First-principles data

Crystal & Space group & Theory & Result \\
\hline
VAl₂ & I4₁/amd, #141 & r2SCAN & magnetic moment 0.00 μB/formula unit \\
TiSi2N4 & Fd-3m & r2SCAN & total spin moment per formula unit 0.00 μB \\